formula	symmetry	functional	result
Ba3La4O9	R3	r2SCAN	depth of the in-gap state of the self-trapped hole 1.70 eV; O-centered hole polaron level depth 1.70 eV
hexagonal Dy2O3	-	r2SCAN	depth of the in-gap state of the self-trapped hole 1.31 eV; self-trapping energy EST of a hole 0.34 eV